Calculated properties

[DFT-r2SCAN] W4CuAgGa2 (Pm): unit-cell volume = 123.8 Å³, number of formula units Z = 1, volume per atom = 15.48 Å³